Simulation summary

Compound; Symmetry; System; Functional; Remark; Result
Ca2Al2O5 (dicalcium aluminate); Fmmm, No. 69; at 600 K; r2SCAN; -; "size of cubic forces relative to harmonic forces in per cent for classical thermal motion 20; percent of heat-carrying phonon scattering due to four-phonon processes 20; percentage of lattice thermal conductivity from wave-like tunnelling 35"
Au2InSb; Pm, No. 6; -; r2SCAN; -; "unscreened intraband plasma energy 7.42 eV; unscreened plasma energy (minimum over polarisation directions) 6.58 eV; energy of the lowest plasmon mode 11.10 eV; plasmonic FOM (−Re ε/Im ε) at 633 nm 1.2; solar absorptance of an opaque sample 21 %; visible light transmittance of a 10 nm film 17 %"
Ce5C2Br9; Pnma, No. 62; -; r2SCAN+U; Two compounds that might be among its lowest competing phases, Ce5C2Br8 (structure by analogy, space group P-1, with 60 atoms in its primitive cell) and Ce12C6Br17 (structure by analogy, space group C2/c, with 70 atoms in its primitive cell), went uncalculated, so the energy above the hull may be too low; energy above the convex hull 0.0 meV/atom
MgCd2Se2S; Cmc21; F on Se's site, in the growth that favours it most; r2SCAN+rVV10 with HSE06 band edges; further charges may be stable; formation energy (E_F = E_g/2) 1.40 eV